First-principles data

At the r2SCAN meta-GGA level, intermetallic Fe2Pd6Cu in Fmmm shows a cell volume V of 508.3 Å³ and a number of atoms in the cell of 36.
At the r2SCAN meta-GGA level, intermetallic ScIr2Al in Fm-3m shows a conventional cell volume of 238.4 Å³ and a number of formula units Z of 4.
At the HSE06 hybrid DFT level, K2Pb2O3 (potassium lead oxide) in R32 shows a unit-cell volume (hexagonal axes, 21 atoms) of 483.0 Å³ and a volume per atom of 23.00 Å³.
According to DFT (PBEsol), intermetallic SrMgLaIn in P4mm has a conventional cell volume of 126.7 Å³ and a number of atoms in the cell of 4.